First-principles data

Q: What does DFT-LDA give for ZrCu [P-6m2]?
A: The cell volume is 32.72 Å³ and the number of atoms in the cell is 2.

Q: What does r2SCAN meta-GGA give for Sc2Ti2N3 [I4/mmm]?
A: The cell volume (14 atoms) is 166.5 Å³ and the volume per atom is 11.89 Å³.

Q: What does SevenNet-l3i5 (machine-learned potential) give for TaVCo6 [P-6m2]?
A: The cell volume (8 atoms) is 91.99 Å³.

Task: estimate the r²SCAN+rVV10 result for RbMnO2 [Cmcm].
Answer: cell volume 297.4 Å³, number of formula units Z 4 and volume per atom 18.59 Å³

Q: What does DFT (PBE) give for NbOsO4 [Cmmm]?
A: The cell volume (Z = 2) is 137.3 Å³.

Q: What does r2SCAN meta-GGA give for V12MoGe3 [Pmmm]?
A: The cell volume (16 atoms) is 215.0 Å³.

Q: What does r2SCAN meta-GGA give for Cu4ZnHgSn2Se4Te4 [Amm2]?
A: The cell volume (32 atoms) is 853.0 Å³.

Q: What does r2SCAN meta-GGA give for B2 WMo [Pm-3m]?
A: The cell volume is 31.40 Å³, the number of atoms in the cell is 2 and the volume per atom is 15.70 Å³.

Q: What does rev-vdW-DF2 give for K2CuPCl6 [Fm-3m]?
A: The cell volume (Z = 4) is 945.0 Å³.

Task: estimate the r²SCAN+rVV10 result for Li2GeTe3 [Cmc2_1].
Answer: cell volume (Z = 4) 722.9 Å³

Q: What does r²SCAN+D3(BJ) give for Hf6Te3Se [Amm2]?
A: The cell volume is 479.0 Å³ and the number of formula units Z is 2.

Task: estimate the r2SCAN meta-GGA result for SrGa2Sn3 [Pmn2_1].
Answer: cell volume 666.0 Å³ and number of atoms in the cell 24